Computed values

compound, space group, theory, result
Co₅RhW₂, No. 38, PET-OMat-S (machine-learned potential), cell volume 193.2 Å³; number of atoms in the cell 16; volume per atom 12.07 Å³
Fe₂Ag₃O₅, No. 12, r2SCAN+U, cell volume 520.4 Å³; number of atoms in the cell 40
bcc V, -, DFT (PBE), cell volume 27.06 Å³; number of atoms in the cell 2
diamond cubic Si, No. 227, DFT (PBEsol), cell volume 161.0 Å³; number of atoms in the cell 8
CdAg₄Ge₂S₇, No. 9, r2SCAN+rVV10, cell volume (Z = 4) 1243 Å³
Ag₄CaPSb, No. 160, PET-MAD-S 1.6 (machine-learned potential), cell volume (hexagonal axes) 435.0 Å³; number of atoms in the cell 21
InBP₂, No. 160, DFT (PBEsol), cell volume (hexagonal axes) 214.4 Å³; number of formula units Z 3; volume per atom 17.86 Å³
TlNiGaF6, P312, DFT (PBEsol), cell volume 142.5 Å³; number of atoms in the cell 9
TiSiC₂, No. 115, DFT (PBE), cell volume 47.52 Å³; number of formula units Z 1
GaInAl₂Te₂Se₂, No. 5, MACE-MPA-0 (machine-learned potential), cell volume 473.4 Å³; number of formula units Z 2
Ag₂K₂SeTe, No. 187, HISS, cell volume 180.6 Å³; number of atoms in the cell 6
Al₁₀NbW, No. 149, r2SCAN meta-GGA, cell volume 186.5 Å³; number of formula units Z 1
Cu₂Mg₂Ca, No. 2, DFT (PBEsol), cell volume (Z = 1) 104.2 Å³
CoCrNb, No. 74, PET-OMat-S (machine-learned potential), cell volume 159.8 Å³; number of atoms in the cell 12
ZrBaN₂, No. 166, SevenNet-0 (machine-learned potential), "cell volume (hexagonal axes, Z = 3) 195.3 Å³"
Ti₃STe₅, No. 156, r2SCAN+rVV10, cell volume (9 atoms) 235.2 Å³
Cs3LaY2Se6, C2/m, r2SCAN+rVV10, cell volume 797.3 Å³; number of atoms in the cell 24
Li2ZnSn, F-43m, r2SCAN meta-GGA, cell volume 269.9 Å³; number of atoms in the cell 16; volume per atom 16.87 Å³
TcV, No. 227, r2SCAN meta-GGA, cell volume 221.0 Å³; number of formula units Z 8
RbBaUI6, P-31c, r2SCAN+U, cell volume (18 atoms) 976.5 Å³; volume per atom 54.25 Å³
ilmenite SnMgO₃, -, rigid-ion Morse (force field), "cell volume (hexagonal axes, 30 atoms) 343.6 Å³"
Mg2NF, I41/amd, LAK, cell volume (Z = 4) 174.5 Å³
WMoN, Imma, MACE-MPA-0 (machine-learned potential), cell volume (12 atoms) 146.6 Å³
Al₂Ni₂Mg₃O₈, No. 12, r2SCAN+U, cell volume (30 atoms) 279.3 Å³